DFT results

| Crystal | Symmetry | Method | Result |
|---|---|---|---|
| Hf3Pd3Sb4 | I-43d | r²SCAN | minimum Pd–Sb interatomic distance 2.65 Å; minimum Hf–Pd interatomic distance 2.87 Å |
| Fr2NbF6 | C2/m | r²SCAN | minimum Nb–F interatomic distance 1.95 Å; minimum Fr–F interatomic distance 3.21 Å |
| CrPd3Au4 | Immm | r²SCAN | minimum Pd–Au interatomic distance 2.77 Å; minimum Cr–Pd interatomic distance 2.79 Å; distance between nearest gold atoms 2.82 Å |
| PdTiSe2 | P21/c | r2SCAN+rVV10 | minimum Ti–Se interatomic distance 2.46 Å; minimum Pd–Se interatomic distance 2.47 Å |